AgZnF3 (R-3) | r2SCAN | nearest neighbours (Zn–F): 2.01 Å | nearest neighbours (Ag–F): 2.39 Å